First-principles data

According to r2SCAN with spin–orbit coupling, CB electrons in Cu2MgRh4S8 in #166 (remark: The undoped crystal's own electrons and holes change the coefficient by 10 μV/K or more up to 10¹⁸ per cm³ at 300 K, up to 10¹⁹ at 600 K and up to 10²⁰ at 900 K, and the second set's often at heavier doping and lower temperature too. Those values hang on the gap, and on giving electrons and holes the same relaxation time. r2SCAN usually makes a gap too narrow. HSE06 gives these bands a gap of 0.98 eV) has a Seebeck coefficient α for a doping density of 1e+18/cm³ at 300 K of -517 uV/K, a Seebeck coefficient α for a doping density of 1e+19/cm³ at 300 K of -337 uV/K, a Seebeck coefficient α for a doping density of 1e+20/cm³ at 300 K of -155 uV/K and a Seebeck coefficient α for a doping density of 1e+21/cm³ at 300 K of -42 uV/K.